DFT results

N3 Ta1 W1 Zn1 in R3m, No. 160 by HSE06 hybrid DFT => computed band gap 0.00 eV
Ge3SiO8 in Cmmm by r2SCAN, without spin-orbit coupling, over all directions => electron effective mass m* 0.32 m_e